{"compound": "Rh₂PtGe₄", "space_group": "C2/m", "method": "r²SCAN", "unit cell volume (14 atoms) [Å³]": 229.9}
{"compound": "Li₂Mn(CO₃)(PO₄)", "space_group": "P2₁/m", "method": "r²SCAN+U", "unit cell volume [Å³]": 266.2, "number of formula units Z": 2}